First-principles data

rSCAN gives RbY₂TlS₄ [P6̄m2] a cell volume V of 212.8 Å³ and a number of formula units Z of 1.
r2SCAN meta-GGA gives Ag7PS6 [P213] a cell volume V of 1136 Å³ and a number of formula units Z of 4.
r2SCAN meta-GGA gives RuAl3 [P63/mmc] a cell volume V (8 atoms) of 121.8 Å³.
PET-MAD-S 1.6+D3(BJ) (machine-learned potential) predicts that tetragonal SnTiO₃ [P4mm] has a cell volume V (5 atoms) of 65.32 Å³.
DFT-LDA predicts that WNi₂ [P6/mmm] has a cell volume V of 35.08 Å³ and a number of formula units Z of 1.
PBE+D3(BJ) predicts that In₃GaSe₂S₂ [P3m1] has a cell volume V (8 atoms) of 210.6 Å³.
rVV10 predicts that gold(I) iodide [C2/m] has a cell volume V of 286.1 Å³ and a number of formula units Z of 4.
DFT (PBEsol) gives PtAuSb2 [P-3m1] a cell volume V of 87.90 Å³ and a number of formula units Z of 1.
r2SCAN meta-GGA gives GaVF₄ [C2/m] a cell volume V (Z = 4) of 313.9 Å³.
AM05 predicts that NaPbSb [P63mc] has a cell volume V (Z = 2) of 193.5 Å³ and a volume per atom of 32.25 Å³.
PET-OMAD-S (machine-learned potential) predicts that Ta2NbSn2 [P4/mbm] has a cell volume V (Z = 2) of 193.2 Å³.
r2SCAN meta-GGA gives Y₂CuIn [Fm3̄m] a cell volume V (Z = 4) of 385.8 Å³ and a volume per atom of 24.11 Å³.
DFT-LDA predicts that NaCl-type sodium bromide has a cell volume V (8 atoms) of 197.1 Å³.
r2SCAN meta-GGA predicts that Ba₂OTe [P4/nmm] has a cell volume V of 258.8 Å³ and a number of atoms in the cell of 8.
r2SCAN meta-GGA gives cubic rubidium sulfide a cell volume V (12 atoms) of 469.9 Å³.
vdW-DF predicts that SrGeSSe [P4/mmm] has a cell volume V of 111.7 Å³ and a number of formula units Z of 1.